With phonons alone in r2SCAN, at 300 K, we obtain for Sr₂Pt₂Cu (Immm) a mean free path of electrons at 300 K in r2SCAN of 17.4 nm. With r²SCAN, we obtain for MgTi₂O₅ (Cmcm) (at 600 K) a lattice thermal conductivity within one 100 nm grain (a) of 2.9 W/(m K), a lattice thermal conductivity within one 100 nm grain (b) of 1.9 W/(m K) and a lattice thermal conductivity within one 100 nm grain (c) of 2.3 W/(m K). Calculations on a neutral vacant gallium site in Ca₂Pt₂GaSn₃ (Cm) (32-atom cell, from the pure elements) with HSE (remark: doubtful: it includes the strain energy of another functional's geometry) yield a formation energy of 1.11 eV. Calculations on ordered W₀.₅Mo₀.₅Rh (Pmm2) with r²SCAN yield a calculated band gap with spin-orbit coupling of 0.00 eV. With r2SCAN+rVV10, we obtain for ZnGaAlTe₂Se₂ (P1) a volume of 27.0 Å³ per atom. Calculations on Hf₆Zn₄InPb (I4/mmm) (+3% biaxial strain in the (001) plane) with GGA-PBEsol yield a volume of 19.2 Å³ per atom. With r²SCAN, we obtain for Y₃CuO (Cmcm) a percent change of axes for 1 percent of volume (a) of 0.28, a percent change of axes for 1 percent of volume (b) of 0.34 and a percent change of axes for 1 percent of volume (c) of 0.38. With r²SCAN, we obtain for SrAg2AlS4 (I222) a nearest neighbours (Al–S) of 2.25 Å, a nearest neighbours (Ag–S) of 2.47 Å and a nearest neighbours (Sr–S) of 3.14 Å. With r2SCAN+U, we obtain for Fr₂LiCr₃F₁₂ (R3̄m) a sizes of spin moments (with spin-orbit coupling, Cr) of 2.37 μB and a net spin moment (with spin-orbit coupling) of 9.00 μB per formula unit. Calculations on A15 Ta3Ge (Pm-3n) with r²SCAN yield a bulk modulus of 201 GPa. Calculations on the (110) surface of MgPtIn (I4mm) (14.7 Å film) with GGA-PBEsol yield a calculated band gap of 0.00 eV. With r2SCAN+U, we obtain for V₆O₇F₅ (P1) a shear modulus of 76.0 GPa, a Young's modulus of 199 GPa, a Poisson ratio of 0.31, a density of 4.39 g/cm³, a hydrostatic bulk modulus of 166 GPa and a universal anisotropy index of 1.3. Calculations on Ho2O2(SO4) (C2/c) with GW (G0W0 from r2SCAN) (remark: 4f levels left out) yield a calculated band gap of 8.23 eV. With r2SCAN+rVV10, we obtain for RbGeCl₂F (P2₁/m) an electron effective mass of 3.10 electron masses. Calculations on rhombohedral CsGeBr3 (R3m) with r2SCAN+rVV10 and r2SCAN yield a largest longitudinal e of 0.68 C/m², a largest longitudinal d of 28.7 pC/N, a largest shear d of 27.8 pC/N, a size of hydrostatic d of 35.2 pC/N, a largest longitudinal g of 224 mV m/N and a largest thickness coupling k2 of 16.2 %. Calculations on α-Hg2MoO4 (C2/c) with r2SCAN+rVV10 yield a bulk over shear modulus of 3.55, a longitudinal sound speed of 3.34 km/s, a transverse sound speed of 1.51 km/s, a mean sound speed of 1.70 km/s, a Debye temperature of 201 K and a minimum lattice thermal conductivity of 0.56 W/(m K).